DFT results

At the r2SCAN+rVV10 level, BiAs3S6 in P21/m shows a cell volume of 454.2 Å³, a number of formula units Z of 2 and a volume per atom of 22.71 Å³. At the r²SCAN level, Gd3NbO7 in Cmcm shows a unit-cell volume (Z = 4) of 593.6 Å³. At the r2SCAN+U level, UBaNaO4 in I4mm shows a volume of the conventional unit cell (14 atoms) of 247.8 Å³. At the PET-OMAD-S (machine-learned potential) level, Hf3Y2La2 in Amm2 shows a unit-cell volume (28 atoms) of 752.4 Å³. According to r²SCAN, Sc3WN5 in C2/c has a cell volume of 422.6 Å³, a number of atoms in the cell of 36 and a volume per atom of 11.74 Å³. According to r2SCAN+D3(BJ), ZnAsI in Cmcm has a unit-cell volume of 350.3 Å³ and a number of atoms in the cell of 12. According to PET-OMat-S (machine-learned potential), Mg2NaRbAs2 in P4mm has a cell volume V of 166.2 Å³, a number of atoms in the cell of 6 and a volume per atom of 27.70 Å³. At the r²SCAN level, Ir2Mg3H5 in Cm shows a unit cell volume (Z = 2) of 199.8 Å³. According to DFT-LDA, Zr2PtPd in Cmmm has a unit cell volume (8 atoms) of 140.7 Å³ and a volume per atom of 17.59 Å³. According to GGA-PBEsol, SnGe4Se3Te2 in I4mm has a unit cell volume of 495.5 Å³, a number of formula units Z of 2 and a volume per atom of 24.78 Å³. At the GGA-PBEsol level, Zn2CuPd in Fm-3m shows a conventional cell volume of 209.9 Å³ and a number of formula units Z of 4. According to BLYP, Al3Pt2 in P-3m1 has a conventional cell volume (Z = 1) of 85.78 Å³ and a volume per atom of 17.16 Å³. At the GGA-PBEsol level, protactinium tetrachloride in I41/amd shows a cell volume of 514.3 Å³ and a number of formula units Z of 4. According to r2SCAN+rVV10, Cr3Sn in Pm-3n has a unit cell volume (8 atoms) of 106.7 Å³. According to GGA-PBE, t-hafnia has a conventional cell volume of 66.25 Å³, a number of formula units Z of 2 and a volume per atom of 11.04 Å³. According to r2SCAN+rVV10, KBCN in Ima2 has a unit-cell volume (32 atoms) of 573.4 Å³.